First-principles data

triclinic C10H9BrCuNS (space group P-1)
functional: r2SCAN+rVV10
field gradient Vzz (N): -5.18 ×10²¹ V/m²
field gradient's asymmetry (N): 0.14
quadrupole coupling size (N): 2.56 MHz
highest NQR line (N): 2.01 MHz
field gradient Vzz (Cu): 10.5 ×10²¹ V/m²
field gradient's asymmetry (Cu): 0.92